Simulation summary

A15 W(110)/cubic BaSnO3(110) / r²SCAN+rVV10 with HSE06 band edges (remark: this method failed a lab check: a barrier's change between two metals on one substrate) / Φ_Bn: -0.527 eV / Φ_Bp: 3.11 eV
Nb3Sn on diamond(110) / r²SCAN with HSE06 band edges (remark: this method failed its lab check) / Φ_Bn: 4.30 eV / Φ_Bp: 1.00 eV
Ir(111) on LiCl(001) (rock salt structure) / r²SCAN+rVV10 with HSE06 band edges / Φ_Bn: 4.49 eV
1L-MoSi2N4/HfTe2 / r²SCAN+rVV10 with HSE06 band edges (remark: this method failed a lab check: a barrier's change between two contacts, against spectra) / Φ_Bn: 1.22 eV / Φ_Bp: 1.157 eV
tetragonal TaTe4(100)/orthorhombic YCuS2(100) / r²SCAN+rVV10 with HSE06 band edges (remark: this method failed a lab check: a barrier's change between two metals on one substrate) / Φ_Bn: 1.78 eV / Φ_Bp: 0.87 eV
HfRu on top of InP(110) / r²SCAN with HSE06 band edges (remark: this method failed its lab check) / Φ_Bn: 0.37 eV / Φ_Bp: 0.96 eV
Pm-3m HoRh(111) on Fm-3m Rb2O(111) / r²SCAN+rVV10 with HSE06 band edges (remark: this method failed a lab check: a barrier's change between two metals on one substrate; 4f levels left out) / Φ_Bn: -0.0503 eV / Φ_Bp: 2.80 eV
delafossite PtCoO2(01-12)/h-YInO3(11-20) / r²SCAN+rVV10 with HSE06 band edges (remark: this method failed a lab check: a barrier's change between two metals on one substrate) / Φ_Bn: 1.72 eV / Φ_Bp: 1.86 eV
Ce(001) on ZrO2-ended cubic perovskite-structured BaZrO3(001) / r²SCAN+rVV10 with HSE06 band edges / Φ_Bn: 0.371 eV
TiCu2Al on top of InGaAs2(110) / r²SCAN with HSE06 band edges (remark: this method failed its lab check) / Φ_Bn: -0.35 eV / Φ_Bp: 0.87 eV
YIr2 on top of Si(100) / r²SCAN with HSE06 band edges (remark: this method failed its lab check) / Φ_Bn: 0.73 eV / Φ_Bp: 0.39 eV
VPt3 on top of InAlAs2(110) / r²SCAN with HSE06 band edges (remark: this method failed its lab check) / Φ_Bn: 0.78 eV / Φ_Bp: 0.58 eV
face-centered cubic Pt(111)/cubic K2Pt(111) / r²SCAN+rVV10 with HSE06 band edges (remark: this method failed a lab check: a barrier's change between two metals on one substrate) / Φ_Bn: 0.449 eV / Φ_Bp: 1.38 eV
Fm-3m Pt(111) on Cc Cu2SiS3(010) / r²SCAN+rVV10 with HSE06 band edges (remark: this method failed a lab check: a barrier's change between two metals on one substrate) / Φ_Bn: 1.42 eV / Φ_Bp: 1.09 eV
Im-3m Mo(100) on Cm B4C(010) / r²SCAN+rVV10 with HSE06 band edges (remark: this method failed a lab check: a barrier's change between two metals on one substrate) / Φ_Bn: 2.43 eV / Φ_Bp: 1.35 eV
cubic ScPt(110)/tetragonal InGaSb2(100) [zincblende (110)] / r²SCAN+rVV10 with HSE06 band edges (remark: this method failed a lab check: a barrier's change between two metals on one substrate) / Φ_Bn: 0.17 eV / Φ_Bp: -0.06 eV
orthorhombic YSi(010)/rhombohedral ScBO3(10-11) / r²SCAN+rVV10 with HSE06 band edges (remark: this method failed a lab check: a barrier's change between two metals on one substrate) / Φ_Bn: 1.26 eV / Φ_Bp: 5.05 eV
monoclinic Ta2Se3(10-1)/cubic CsHgF3(100) / r²SCAN+rVV10 with HSE06 band edges (remark: this method failed a lab check: a barrier's change between two metals on one substrate) / Φ_Bn: 0.15 eV / Φ_Bp: 2.18 eV
I4/mmm VNi3(101) on P63/mmc MoS2(0001) / r²SCAN+rVV10 with HSE06 band edges (remark: this method failed a lab check: a barrier's change between two metals on one substrate) / Φ_Bn: 0.673 eV / Φ_Bp: 0.774 eV
V(110) on K-ended KMgF3(001) (cubic perovskite structure) / r²SCAN+rVV10 with HSE06 band edges / Φ_Bn: 3.10 eV
antifluorite Ir2P(110)/tetragonal PbTiO3(100) / r²SCAN+rVV10 with HSE06 band edges (remark: this method failed a lab check: a barrier's change between two metals on one substrate) / Φ_Bn: 1.28 eV / Φ_Bp: 1.57 eV
a-Y0.7Hf0.3O1.65 on 4H-SiC / r²SCAN with hybrid band edges (remark: a learned potential made the glass; this method failed a lab check: barrier for electrons) / CBO (Y0.7Hf0.3O1.65 minus 4H-SiC): 0.219 eV
HfGa3 on top of Si(111) / r²SCAN with HSE06 band edges (remark: this method failed its lab check) / Φ_Bn: 0.56 eV / Φ_Bp: 0.56 eV
LuSi on Si(001), with segregated B / r²SCAN with HSE06 band edges (remark: this method failed its lab check) / Φ_Bn: 0.33 eV / Φ_Bp: 0.79 eV